Calculations on FeCo4Ga5 (P4/mmm) with r²SCAN yield a unit cell volume of 119.0 Å³, a number of formula units Z of 1 and a volume per atom of 11.90 Å³.
Calculations on beta-Zr2N2S with HSE yield a unit cell volume of 144.0 Å³ and a number of formula units Z of 2.